Computed values

When the Fe(110)/β-gallia-type Ga2O3(100) interface is calculated with r²SCAN+rVV10 with HSE06 band edges, the n-type Schottky barrier is 0.334 eV. We ran DFT (r2SCAN) on Ca4As2S (I-42d) (at 300 K) and found that its heat-carrier mean free path (median) is 7.7 nm, its thermal-conductivity-weighted median phonon group velocity is 2.4 km/s and its median phonon lifetime (heat-carrying modes) is 3.1 ps.